Simulation summary

Ga2AsSb (P3m1) by MACE-MPA-0 (machine-learned potential) => conventional cell volume 107.4 Å³, number of atoms in the cell 4
tetragonal LiBe<sub>4</sub>H<sub>5</sub>(BH<sub>4</sub>)<sub>4</sub> (I-4, #82) by DFT (r2SCAN) => cell volume 1042 Å³, number of formula units Z 2, volume per atom 17.36 Å³
RbLiZnS2 (C2/c) by DFT (r2SCAN) => cell volume V 446.5 Å³, number of formula units Z 4, volume per atom 22.33 Å³
orthorhombic PaRuH<sub>3</sub> (Cmcm, #63) by DFT (r2SCAN) => conventional cell volume (20 atoms) 204.4 Å³
NiIr2Si2 (P-3m1) by hybrid DFT (HSE06) => unit cell volume 66.42 Å³, number of atoms in the cell 5
SnGe2O6 (C2/c) by vdW-DF-C09 => unit cell volume 471.0 Å³, number of formula units Z 4
hexagonal BiSeBr (P6<sub>3</sub>mc, #186) by r2SCAN+D3(BJ) => conventional cell volume 190.4 Å³, number of formula units Z 2, volume per atom 31.73 Å³
monoclinic Sr<sub>2</sub>Mg<sub>2</sub>Au<sub>2</sub>Si<sub>3</sub>Ge (C2, #5) by hybrid DFT (HSE06) => conventional cell volume 415.8 Å³, number of formula units Z 2, volume per atom 20.79 Å³
Zr2VCN (C2) by hybrid DFT (HSE06) => unit cell volume (Z = 4) 260.2 Å³
monoclinic Na<sub>2</sub>MnO<sub>2</sub> (C2/c, #15) by r2SCAN+U => cell volume V 797.4 Å³, number of atoms in the cell 60, volume per atom 13.29 Å³
NiSeO3·H2O (Ama2) by r2SCAN+U => unit cell volume (32 atoms) 357.4 Å³
orthorhombic ZrVMo<sub>2</sub>Si<sub>4</sub> (Pmm2, #25) by DFT (PBE) => conventional cell volume (8 atoms) 123.3 Å³
trigonal Rh<sub>3</sub>Zn<sub>2</sub>Sb (P-3m1, #164) by hybrid DFT (HSE06) => unit cell volume (6 atoms) 86.67 Å³, volume per atom 14.44 Å³
cubic ZrO2 (Fm-3m) by rigid-ion Morse (force field) => cell volume V 132.1 Å³, number of formula units Z 4
ZrAgIn (Cmcm) by hybrid DFT (HSE06) => volume of the conventional unit cell 246.2 Å³, number of formula units Z 4, volume per atom 20.51 Å³
trigonal TiPt<sub>2</sub>S<sub>5</sub>Se (P3m1, #156) by r2SCAN+D3(BJ) => conventional cell volume 174.4 Å³, number of formula units Z 1
monoclinic Mg<sub>3</sub>Rh<sub>7</sub>P<sub>4</sub> (C2/m, #12) by DFT (r2SCAN) => volume of the conventional unit cell (28 atoms) 404.9 Å³
orthorhombic Ti<sub>3</sub>Rh<sub>5</sub> (Pbam, #55) by DFT (r2SCAN) => unit cell volume 229.8 Å³, number of atoms in the cell 16
HgGaBr4 (P-1) by rVV10 => volume of the unit cell (12 atoms) 375.1 Å³
trigonal Zn<sub>4</sub>Ta<sub>2</sub>O<sub>9</sub> (P-3c1, #165) by DFT (LDA) => cell volume V (30 atoms) 318.1 Å³
tetragonal AgCuIn<sub>4</sub> (P4/mmm, #123) by HISS => unit cell volume (Z = 1) 134.8 Å³, volume per atom 22.46 Å³
orthorhombic Eu<sub>2</sub>BN<sub>2</sub>F (Pnma, #62) by PBE+U => conventional cell volume 419.3 Å³, number of formula units Z 4
triclinic In<sub>2</sub>AlGaSe<sub>4</sub> (P1, #1) by hybrid DFT (HSE06) => volume of the unit cell 229.4 Å³, number of atoms in the cell 8
rhombohedral Na<sub>2</sub>TiTeO<sub>6</sub> (R3, #146) by DFT (PBEsol) => volume of the conventional unit cell (hexagonal axes) 375.1 Å³, number of atoms in the cell 30, volume per atom 12.50 Å³
tetragonal Sn<sub>4</sub>SbAs<sub>2</sub> (I-42m, #121) by DFT (r2SCAN) => unit-cell volume 427.8 Å³, number of atoms in the cell 14
hexagonal SrCu (P6<sub>3</sub>/mmc, #194) by PBEsol+D3(BJ) => volume of the conventional unit cell 222.1 Å³, number of formula units Z 4
tetragonal NaBCl<sub>4</sub> (I-42m, #121) by DFT (r2SCAN) => unit cell volume (Z = 2) 280.8 Å³
orthorhombic Nb<sub>4</sub>Zn<sub>2</sub>AgAl<sub>6</sub>Si<sub>3</sub> (Pmm2, #25) by DFT (PBEsol) => cell volume (Z = 1) 245.2 Å³
cubic ZrFe<sub>4</sub>Au (F-43m, #216) by EAM (force field) => unit cell volume 322.6 Å³, number of formula units Z 4
orthorhombic SrLaAgSe<sub>3</sub> (Pnma, #62) by r2SCAN+rVV10 => unit cell volume 667.9 Å³, number of atoms in the cell 24
trigonal GaSiTe (P-3m1, #164) by r2SCAN+D4 => unit cell volume 321.4 Å³, number of formula units Z 4
alpha-Ti (P63/mmc) by DFT (r2SCAN) => unit cell volume 34.61 Å³, number of atoms in the cell 2